Simulation summary

Mg4In3Sn (space group Pmma)
functional: r²SCAN
wavelength of the dip in reflectivity: 570 nm
R_min at the reflectivity dip: 78 %

Y5GaS5 (space group C2/m)
functional: r²SCAN
wavelength of the dip in reflectivity: 510 nm
R_min at the reflectivity dip: 21 %

AlPd6Nb (space group P4/mmm)
functional: r²SCAN
wavelength of the dip in reflectivity: 650 nm
R_min at the reflectivity dip: 59 %

BiRh3Mg2 (space group P-3m1)
functional: r²SCAN
wavelength of the dip in reflectivity: 740 nm
R_min at the reflectivity dip: 51 %

Cu2HfCa (space group P4/mmm)
functional: r²SCAN
wavelength of the dip in reflectivity: 430 nm
R_min at the reflectivity dip: 33 %

Ru4Hf3Sb (space group R-3m)
functional: r²SCAN
wavelength of the dip in reflectivity: 560 nm
R_min at the reflectivity dip: 48 %

AlAgYLa (space group F-43m)
functional: r²SCAN
wavelength of the dip in reflectivity: 500 nm
R_min at the reflectivity dip: 47 %

InBi3Te4 (space group I4/mmm)
functional: r2SCAN+rVV10
wavelength of the dip in reflectivity: 630 nm
R_min at the reflectivity dip: 68 %